Q: What does HSE06 give for BaAgTeF (P4/nmm)?
A: The theoretical direct band gap is 2.44 eV.

Q: What does r²SCANh give for Sr3PdSb2 (Pnma)?
A: The theoretical direct band gap is 0.79 eV, the theoretical E_g (with SOC) is 0.75 eV, the density is 5.29 g/cm^3 and the decomposition energy (negative if stable) is -31 meV atom⁻¹.

Task: estimate the HSE06 result for PbMgBr4 (P2/m).
Answer: theoretical direct band gap 4.39 eV, theoretical E_g (with SOC) 3.27 eV and theoretical spin-orbit-corrected direct band-gap energy 3.68 eV

Task: estimate the HSE06 result for Rb2AgCrCl6 (Fm-3m).
Answer: theoretical direct band gap 2.96 eV

Task: estimate the HSE06 result for YI2F (Immm).
Answer: theoretical direct band gap 3.54 eV, theoretical E_g (with SOC) 3.20 eV and theoretical spin-orbit-corrected direct band-gap energy 3.44 eV

Q: What does HSE06 give for Ag2CuTaTe4 (P-42m)?
A: The theoretical direct band gap is 2.26 eV and the theoretical E_g (with SOC) is 1.72 eV.

Q: What does HSE06 give for BaBiSe2F (P4/nmm)?
A: The theoretical direct band gap is 1.05 eV, the theoretical E_g (with SOC) is 0.53 eV and the theoretical spin-orbit-corrected direct band-gap energy is 0.53 eV.

Q: What does HSE06 give for CsAgYCl6 (C2)?
A: The theoretical direct band gap is 1.73 eV.

Task: estimate the HSE06 result for Fr2VCl6 (I4/mmm).
Answer: theoretical direct band gap 2.42 eV and theoretical E_g (with SOC) 2.41 eV

Task: estimate the HSE06 result for KBaBi (P63/mmc).
Answer: theoretical direct band gap 0.36 eV, theoretical E_g (with SOC) 0.19 eV and theoretical spin-orbit-corrected direct band-gap energy 0.19 eV

Task: estimate the G₀W₀@PBE result for KSi2P3 (C2/c) (with r2SCAN cell and atomic positions).
Answer: theoretical direct band gap 1.94 eV

Task: estimate the HSE06 result for Mg2NbNi3Sb3 (Cc).
Answer: theoretical direct band gap 0.68 eV, theoretical E_g (with SOC) 0.66 eV and theoretical spin-orbit-corrected direct band-gap energy 0.68 eV

Q: What does HSE06 give for CoSnO3 (cobalt metastannate) (R-3)?
A: The theoretical direct band gap is 2.78 eV and the theoretical E_g (with SOC) is 2.75 eV.

Task: estimate the HSE06 result for K2LuIO6 (Fm-3m).
Answer: theoretical direct band gap 4.01 eV, theoretical E_g (with SOC) 4.02 eV and theoretical spin-orbit-corrected direct band-gap energy 4.02 eV